According to r2SCAN+rVV10, LaBi3S6 [P21/m] has a hole mass (at 2° from c) of 0.65 m_e, a hole mass (along b) of 1.4 m_e and a hole mass (at 2° from the normal to the bc plane) of 16 m_e. At the DFT (r2SCAN) level, cubic MnCo₃C [Pm-3m] shows a field gradient Vzz (Mn) of 0.00 ×10²¹ V/m², a field gradient Vzz (Co) of -2.26 ×10²¹ V/m², a field gradient's asymmetry (Co) of 0.00, a quadrupole coupling size (Co) of 22.9 MHz, a highest NQR line (Co) of 4.91 MHz and a field gradient Vzz (C) of 0.00 ×10²¹ V/m². According to r2SCAN with spin–orbit coupling, triclinic C₂₄H₃₄N₂O₁₂ [P-1] has a valence spin splitting of 0.00 meV, a valence spin splitting coefficient α of 0.00 eV Å, a conduction spin splitting of 0.00 meV and a conduction spin splitting coefficient α of 0.00 eV Å. According to r2SCAN with HSE06 band edges, a Be_B center in dolomite-type MgSn(BO₃)₂ has a zero phonon line (electron capture at charge 0) of 3.85 eV, a relaxation energy (electron capture at charge 0) of 1.21 eV, a mean phonon energy (electron capture at charge 0) of 80 meV, a lower bound on the Huang Rhys factor (electron capture at charge 0) of 15.1, a classical barrier to nonradiative capture (electron capture at charge 0) of 1.44 eV and an emission peak if radiative (electron capture at charge 0) of 2.64 eV. According to r2SCAN with HSE06 band edges, a V_N center in tetragonal Sr₂CaBN₃ [P4/mmm] (1a site at (0, 0, 0)) (remark: further charges may be stable) has a unpaired electrons (charge +3) of 0.00, a unpaired electrons (charge +2) of 1 and a unpaired electrons (charge +1) of 0.00. At the hybrid DFT (HSE06) level, a Bᵢ center in amorphous Zr₁₈.₁₈Al₁₈.₁₈O₆₃.₆₄ (remark: this method failed its lab check; a learned potential made the glass) shows a standard deviation over sites of the transition level above valence band (+2/+1) of 0.58 eV and a standard deviation over sites of the transition level above valence band (+3/+1) of 0.32 eV. At the r2SCAN+U level, orthorhombic Mg₁₄CoFeO₁₆ [Pmmm] shows an electron density of states mass of 17 m_e, an effective density of conduction states at 300 K of 1.7e+21 per cm³, a distance to the next conduction band of its spin of 0.84 eV, a hole density of states mass of 16 m_e, an effective density of valence states at 300 K of 1.6e+21 per cm³ and a distance to the next valence band of its spin of 0.88 eV. According to DFT (r2SCAN), monoclinic La₂Mg₃Pt₂Al [Cm] has an electrons per atom (filled shells, La 5d) of 2.5, a band centre from the Fermi level (filled shells, La 5d) of -2.23 eV, an electrons per atom (filled shells, La 4f) of 0.2, a band centre from the Fermi level (filled shells, La 4f) of -1.85 eV, an electrons per atom (filled shells, Pt 5d) of 9.1 and a band centre from the Fermi level (filled shells, Pt 5d) of -3.66 eV.